Calculated properties

Al2AsCNO [No. 166] by DFT (PBEsol) → cell volume V (hexagonal axes) 409.1 Å³, number of atoms in the cell 36
KBa2VO5 (potassium barium vanadium oxide) [No. 140] by r2SCAN meta-GGA → unit-cell volume (36 atoms) 633.2 Å³, volume per atom 17.59 Å³
Mo6PtAl [P-4m2] by DFT (PBEsol) → unit cell volume 241.6 Å³, number of formula units Z 2
ordered MgS0.5Se0.5 [No. 115] by DFT (PBEsol) → unit-cell volume 97.14 Å³, number of atoms in the cell 4
O8SiSn2Ti [No. 156] by MACE-MPA-0 (machine-learned potential) → unit cell volume (Z = 1) 300.6 Å³
ordered NiGe0.5Si0.5 [No. 31] by SCAN → cell volume V 98.95 Å³, number of atoms in the cell 8
intermetallic SrCu3 [No. 166] by HSE12s → volume of the unit cell (hexagonal axes) 252.1 Å³, number of atoms in the cell 12, volume per atom 21.01 Å³
Ge2MnO6Re [No. 225] by r2SCAN meta-GGA (remark: doubtful) → unit cell volume (Z = 4) 464.5 Å³